Calculated properties

Q: What does PBEsol+SOC give for Bi2SbTe (space group R-3m)?
A: The plasma energy ħω_p is 6.9 eV, the v$_F$,rms is 1.10 ×10⁶ m/s, the ω$_{log}$ is 7.4 meV, the ħω̄_2 is 8.7 meV, the electron-phonon coupling constant λ times mean square phonon energy is 57 meV² and the phonon energy ħω where cumulative λ(ω) reaches λ/2 is 8.7 meV.

Q: What does r2SCAN meta-GGA give for Y$_5$Ge$_4$ (space group Cmce)?
A: The plasma energy ħω_p is 2.2 eV, the v$_F$,rms is 0.34 ×10⁶ m/s, the spin-summed density of states at the Fermi energy is 0.40 per eV per atom, the λ$_e$-ph is 0.52, the transport EPC parameter is 0.50 and the phonon energy at which the cumulative transport electron-phonon coupling reaches half its total is 14 meV.

Q: What does PBEsol+SOC give for Mo$_3$Nb$_2$Ta (space group P4/mmm)?
A: The plasma energy ħω_p is 7.9 eV, the v$_F$,rms is 0.84 ×10⁶ m/s, the spin-summed density of states at the Fermi energy is 0.55 per eV per atom, the λ$_e$-ph is 0.26, the transport EPC parameter is 0.26 and the phonon energy at which the cumulative transport electron-phonon coupling reaches half its total is 24 meV.

Q: What does r2SCAN meta-GGA give for epsilon-Cu3Sn (space group Pmmn)?
A: The Drude plasma frequency in the a direction is 7.7 eV, the plasma energy ħω_p in the b direction is 7.5 eV and the Drude plasma energy ħω_p in the c direction is 7.3 eV.